Simulation summary

At the r²SCAN+U level, Sr4Fe4O11 (Cmmm) shows a unit cell volume of 469.3 Å³ and a number of formula units Z of 2.
At the hybrid DFT (HSE06) level, CoNi3 (P4/nmm) (remark: doubtful: the cell isn't fully relaxed) shows a cell volume V of 89.82 Å³ and a number of formula units Z of 2.
At the rev-vdW-DF2 level, Mo3SnS8 (P-6m2) shows a cell volume V of 227.6 Å³ and a number of formula units Z of 1.
According to EAM (force field), Ta2Ni3 (P4/nmm) (remark: doubtful: it relaxed to a cell whose proportions differ from the given one's by over 8%) has a cell volume of 132.9 Å³, a number of formula units Z of 2 and a volume per atom of 13.29 Å³.
According to DFT (r2SCAN), zinc tin nitride (Ima2) has a unit cell volume (16 atoms) of 270.8 Å³.
At the DFT (LDA) level, ZrTiSi4 (F222) shows a volume of the conventional unit cell (24 atoms) of 355.2 Å³.
At the PBE0 level, cubic Laves phase CePt2 shows a cell volume V (Z = 8) of 468.5 Å³.
At the r²SCAN+D4 level, As3PO2S4 (P21/m) shows a unit-cell volume (20 atoms) of 453.2 Å³.
At the rev-vdW-DF2 level, 1T-hafnium(IV) telluride (P-3m1) shows a unit cell volume of 89.31 Å³, a number of atoms in the cell of 3 and a volume per atom of 29.77 Å³.
According to DFT (r2SCAN), perovskite LaPdO3 has a conventional cell volume (Z = 4) of 260.2 Å³.
At the DFT (PBE) level, TaRe2 (P-3m1) shows a cell volume of 47.94 Å³ and a number of atoms in the cell of 3.
At the DFT (r2SCAN) level, Hf2TiTaGa2 (P-4m2) shows a unit cell volume (Z = 1) of 109.6 Å³.
According to DFT (r2SCAN), Co3AlO6 (R3) has a unit cell volume (hexagonal axes, Z = 3) of 253.8 Å³ and a volume per atom of 8.460 Å³.
At the PBE+D3(BJ) level, CuInNCl (R3m) shows a conventional cell volume (hexagonal axes) of 185.2 Å³ and a number of atoms in the cell of 12.
At the r²SCAN+rVV10 level, Rb2Cu2TiSe4 (P42/mcm) shows a volume of the conventional unit cell of 452.5 Å³, a number of atoms in the cell of 18 and a volume per atom of 25.14 Å³.
According to rev-vdW-DF2, AuPS4 (P-1) has a conventional cell volume (Z = 2) of 305.3 Å³ and a volume per atom of 25.44 Å³.
At the BEEF-vdW level, Ca3Ag2AuPSb2 (Amm2) shows a unit-cell volume of 436.1 Å³ and a number of atoms in the cell of 18.
According to r²SCAN+U, Tl2Ba5Mn5(SO4)12 (P1) has a unit cell volume of 1039 Å³, a number of formula units Z of 1 and a volume per atom of 14.43 Å³.
According to DFT (PBE), W2Ni3Os3 (Pmn21) has a cell volume (16 atoms) of 214.7 Å³.
According to vdW-DF3-opt2, L10 platinum manganese has a cell volume V (Z = 1) of 28.58 Å³ and a volume per atom of 14.29 Å³.
According to DFT (PBEsol), WPtNi4Si6 (P4mm) has a unit-cell volume (12 atoms) of 148.4 Å³ and a volume per atom of 12.37 Å³.
At the DFT (PBE) level, Bi2Mn2O3Se2 (I4/mmm) (remark: not the ground state) shows a unit cell volume (18 atoms) of 314.1 Å³ and a volume per atom of 17.45 Å³.
According to DFT (PBEsol), Cu2O (Pn-3m) has a cell volume V (Z = 2) of 75.27 Å³.
According to PET-OMAD-S (machine-learned potential), Hf5TiN6 (P4/mmm) has a unit-cell volume of 133.0 Å³ and a number of formula units Z of 1.
At the r²SCAN+rVV10 level, yttrium(II) oxide (P4/nmm) shows a unit-cell volume of 84.20 Å³ and a number of formula units Z of 2.
At the DFT (LDA) level, 1T-hafnium(IV) sulfide (P-3m1) shows a volume of the unit cell of 62.23 Å³, a number of atoms in the cell of 3 and a volume per atom of 20.75 Å³.
According to r²SCAN+rVV10, Cs2CaAt2Cl2 (I4/mmm) has a unit cell volume of 571.8 Å³ and a number of formula units Z of 2.
According to MACE-MPA-0 (machine-learned potential), Cs2RbCl3 (P-3m1) has a volume of the conventional unit cell of 249.2 Å³, a number of formula units Z of 1 and a volume per atom of 41.53 Å³.
According to DFT (r2SCAN), double perovskite Ba2YSbO6 (Fm-3m) has a unit-cell volume of 599.9 Å³ and a number of atoms in the cell of 40.
According to PET-MAD-S 1.6 (machine-learned potential), Mg6SSe5 (P3m1) has a cell volume (12 atoms) of 308.9 Å³.
According to r²SCAN+rVV10, TlNpH2Br8 (P-1) has a cell volume V of 377.6 Å³ and a number of atoms in the cell of 12.
At the DFT (PBEsol) level, CaAsN (P21/m) shows a conventional cell volume of 107.8 Å³ and a number of formula units Z of 2.